formula & space group & method & highest polar longitudinal frequency [cm-1] \\
\hline
Ba3MnO9Ta2 & P-3m1 & r²SCAN+U and HSE06 & 816 \\
KNaEuTaO5 & P4/nmm & r²SCAN and HSE06 & 849 \\
GaNa3S3 & P21/c & r²SCAN & 410 \\
ZrNF & R-3m & r²SCAN & 742 \\
GeSr2 & Fm-3m & r²SCAN & 162 \\
AsSe3Si & R-3 & r²SCAN and r²SCAN+rVV10 & 421 \\
HfO5Te & C2/c & r²SCAN & 972 \\
InO6ReSr2 & P21/c & PBEsol+U & 688 \\
SrZn(OH)4·H2O & P-1 & r²SCAN & 3800 \\
Al2GeSe & I-42d & r²SCAN & 414 \\
Au2O10Se3 & Cmc21 & r²SCAN and r²SCAN+rVV10 & 968 \\
La2O4SeSi & Pbcm & r²SCAN & 966 \\